Simulation summary

1. H₂CdO₂ (P3̄m1): PBE+D3(BJ) unit cell volume (Z = 1) 50.12 Å³
2. K2SrOsO6 (Fm-3m): r2SCAN+D3(BJ) unit cell volume (40 atoms) 619.5 Å³, volume per atom 15.49 Å³
3. Sn₂Ag₂Ba (Fmmm): GGA-PBEsol unit cell volume (20 atoms) 520.2 Å³
4. perovskite potassium cobalt fluoride (Pm3̄m): GGA-PBEsol (remark: not the ground state) unit cell volume (Z = 1) 65.33 Å³
5. VK₂I₃F (Immm): HSE unit cell volume (Z = 2) 455.7 Å³
6. BaLa2Co (R3m): BEEF-vdW unit cell volume (hexagonal axes, 12 atoms) 448.4 Å³
7. BeMgCsClF₄ (F4̄3m): HSE unit cell volume 518.1 Å³, number of formula units Z 4
8. Al3Se2S2 (C2/m): r²SCAN unit cell volume (14 atoms) 266.1 Å³
9. RbTaF6 (P63/mmc): r²SCAN unit cell volume 421.0 Å³, number of atoms in the cell 16
10. WNi4 (I4/m): r²SCAN unit cell volume 113.6 Å³, number of atoms in the cell 10
11. Tl4Cr8O25 (Cm): r2SCAN+U unit cell volume (74 atoms) 1173 Å³
12. Ge₃Si₃N₈ (Pm): PET-MAD-S 1.6 (machine-learned potential) unit cell volume 158.3 Å³, number of formula units Z 1